First-principles data

Q: What does r2SCAN+rVV10 give for Zn(IO₃)₂·2H₂O (space group P1̄, triclinic)?
A: The convex hull distance ΔE_hull is 0.0 meV per atom, the cohesive energy Ec is 3.29 eV atom⁻¹, the mass density is 4.45 g/cm3 and the SOC-corrected formation energy is -0.836 eV atom⁻¹.
Experimentally, Zn(IO3)2(H2O)2 (phase not stated) has a density of 4.22 g/cm³ (single crystal).

Q: What does r2SCAN+rVV10 give for C₆H₆CdINO₃ (space group P1̄, triclinic)?
A: The convex hull distance ΔE_hull is 163 meV per atom, the cohesive energy Ec is 4.73 eV atom⁻¹, the mass density is 2.78 g/cm3 and the SOC-corrected formation energy is -0.479 eV atom⁻¹.

Task: estimate the DFT-r2SCAN result for LiTbW₂O₈ (space group P2/c, monoclinic) (remark: 4f levels left out).
Answer: convex hull distance ΔE_hull 0.0 meV per atom, mass density 7.53 g/cm3 and SOC-corrected formation energy -2.730 eV atom⁻¹

Task: estimate the DFT-r2SCAN result for Li2YPuO6 (space group R-3).
Answer: convex hull distance ΔE_hull 53 meV per atom, cohesive energy Ec 5.49 eV atom⁻¹, mass density 5.93 g/cm3 and SOC-corrected formation energy -2.806 eV atom⁻¹